Formula, Space group, Method, Calculated G0W0+SOC direct band gap [eV], "Calculated direct QP gap minus fundamental QP gap (G_0W_0, SOC included) [eV]"
CsBrF6, R-3, G₀W₀@r2SCAN (with r2SCAN's spin-orbit coupling added), 7.16, 0.00
Br₂CdGa₂Ge₂Te₂, "P3̄m1, No. 164", G₀W₀@r2SCAN (with r2SCAN's spin-orbit coupling added), 1.57, 0.00
potassium iodide, "Fm3̄m, No. 225", G₀W₀@r2SCAN (with r2SCAN's spin-orbit coupling added), 6.27, 0.00
Al₂Ba₃N₄, "Pnna, No. 52", G₀W₀@r2SCAN (with r2SCAN's spin-orbit coupling added), 2.89, 0.09
rock salt potassium bromide, -, G₀W₀@r2SCAN (with r2SCAN's spin-orbit coupling added), 7.40, 0.00
CsGaSbBr7, Cm, G₀W₀@r2SCAN (with r2SCAN's spin-orbit coupling added), 4.84, 0.38